Calculated properties

| Crystal | Space group | Theory | Ge 4p PDOS per atom integrated over occupied states | Ge 4p-band center vs. EF (occupied states) [eV] |
|---|---|---|---|---|
| hexagonal SmAuGe | #186 | DFT (r2SCAN) | 3.2 | -3.20 |